Calculated properties

| Crystal | Space group | Theory | Result |
|---|---|---|---|
| trigonal ScCsGe2Br8 | P-3 | r²SCAN+rVV10 | electric field gradient Vzz at Cs -3.40 ×10²¹ V/m²; asymmetry parameter η of the Cs EFG tensor 0.00; unsigned quadrupole coupling constant (QCC) of Cs 0.282 MHz; maximum cesium nuclear quadrupole resonance (NQR) frequency 0.060 MHz; electric field gradient Vzz at Sc 0.102 ×10²¹ V/m²; asymmetry parameter η of the Sc EFG tensor 0.00 |
| tetrarooseveltite (BiAsO4) | - | DFT (r2SCAN) | electric field gradient Vzz at Bi 7.26 ×10²¹ V/m²; asymmetry parameter η of the Bi EFG tensor 0.00; unsigned quadrupole coupling constant (QCC) of Bi 74.1 MHz; maximum bismuth nuclear quadrupole resonance (NQR) frequency 12.3 MHz; electric field gradient Vzz at As 3.85 ×10²¹ V/m²; asymmetry parameter η of the As EFG tensor 0.00 |
| tetragonal Rh4MgY2As3 | P-4m2 | DFT (r2SCAN) | electric field gradient Vzz at Y 4.02 ×10²¹ V/m²; asymmetry parameter η of the Y EFG tensor 0.59; electric field gradient Vzz at Mg -1.07 ×10²¹ V/m²; asymmetry parameter η of the Mg EFG tensor 0.00; unsigned quadrupole coupling constant (QCC) of Mg 5.16 MHz; maximum magnesium nuclear quadrupole resonance (NQR) frequency 1.55 MHz |
| trigonal Zn2Pd3Ti4 | P-3m1 | DFT (r2SCAN) | electric field gradient Vzz at Zn -0.01 ×10²¹ V/m² |
| rhombohedral GdFrTe2 | R-3m | r²SCAN+rVV10 | electric field gradient Vzz at Te -0.127 ×10²¹ V/m²; asymmetry parameter η of the Te EFG tensor 0.24 |
| orthorhombic PbSCNCl | Pnma | DFT (r2SCAN) | electric field gradient Vzz at Pb 3.27 ×10²¹ V/m²; asymmetry parameter η of the Pb EFG tensor 0.05; electric field gradient Vzz at C -3.34 ×10²¹ V/m²; asymmetry parameter η of the C EFG tensor 0.16; electric field gradient Vzz at N -4.32 ×10²¹ V/m²; asymmetry parameter η of the N EFG tensor 0.02 |
| hexagonal SnCuY | P63mc | DFT (r2SCAN) | electric field gradient Vzz at Y -1.54 ×10²¹ V/m²; asymmetry parameter η of the Y EFG tensor 0.00; electric field gradient Vzz at Cu 0.46 ×10²¹ V/m²; asymmetry parameter η of the Cu EFG tensor 0.00; unsigned quadrupole coupling constant (QCC) of Cu 2.47 MHz; maximum copper nuclear quadrupole resonance (NQR) frequency 1.23 MHz |
| hexagonal PtSmAs | P63/mmc | DFT (r2SCAN) | electric field gradient Vzz at As -10.7 ×10²¹ V/m²; asymmetry parameter η of the As EFG tensor 0.00; unsigned quadrupole coupling constant (QCC) of As 80.2 MHz; maximum arsenic nuclear quadrupole resonance (NQR) frequency 40.1 MHz |
| orthorhombic Mn4YSi2 | Cmmm | DFT (r2SCAN) | electric field gradient Vzz at Y -1.65 ×10²¹ V/m²; asymmetry parameter η of the Y EFG tensor 0.42; electric field gradient Vzz at Si 2.49 ×10²¹ V/m²; asymmetry parameter η of the Si EFG tensor 0.05 |
| tetragonal AlPd3Y2Ge4 | P-4m2 | DFT (r2SCAN) | electric field gradient Vzz at Y 5.08 ×10²¹ V/m²; asymmetry parameter η of the Y EFG tensor 0.07; electric field gradient Vzz at Al -0.80 ×10²¹ V/m²; asymmetry parameter η of the Al EFG tensor 0.00; unsigned quadrupole coupling constant (QCC) of Al 2.85 MHz; maximum aluminum nuclear quadrupole resonance (NQR) frequency 0.855 MHz |
| monoclinic Eu2GeS4 | P21/m | DFT (r2SCAN) | electric field gradient Vzz at Ge -0.90 ×10²¹ V/m²; asymmetry parameter η of the Ge EFG tensor 0.51; unsigned quadrupole coupling constant (QCC) of Ge 4.29 MHz; maximum germanium nuclear quadrupole resonance (NQR) frequency 0.699 MHz |
| tetragonal Sn2Cu6Ca | P4/mmm | DFT (r2SCAN) | electric field gradient Vzz at Ca 0.40 ×10²¹ V/m²; asymmetry parameter η of the Ca EFG tensor 0.00; unsigned quadrupole coupling constant (QCC) of Ca 0.395 MHz; maximum calcium nuclear quadrupole resonance (NQR) frequency 0.085 MHz; electric field gradient Vzz at Sn 9.75 ×10²¹ V/m²; asymmetry parameter η of the Sn EFG tensor 0.00 |